Q: What does r²SCAN+rVV10 give for rhombohedral K4CaCe3S8 in R-3m, rhombohedral?
A: The calculated VBM-to-CBM gap of the insulating spin channel is 2.74 eV.